Calculated properties

| crystal | case | method | remark | result |
|---|---|---|---|---|
| GaSe | atomically thin sheet, two layers, turned 180°, Se over Se | r²SCAN+D3(BJ) | - | ionization energy 5.80 eV |
| fluorite-type BaF<sub>2</sub> | (110) face, 10.9 Å film | PBEsol+D3 | doubtful: the pseudopotential, basis or grid may have caused an error | surface ionization energy 5.99 eV |